Formula  Space group  Functional  Mean interband ε2 from 800 to 2500 nm
intermetallic LaNiRhGa  R3m  DFT-r2SCAN  37